Calculated properties

According to LAK, the iron boride FeB in Pnma has a net moment of 2.12 μB/formula unit. According to r2SCANh, CdCo7B16O32 in C2 (remark: the magnetic order is undecided) has a net moment of 3.00 μB/formula unit. At the r²SCAN level, intermetallic Zr3Ti2Ga3 in P6_3/mcm (remark: the magnetic order is undecided) shows a net moment of 1.80 μB/formula unit. At the PBEsol level, Cs2NaSbSe4 in I-42m shows a net moment of 0.00 μB/formula unit.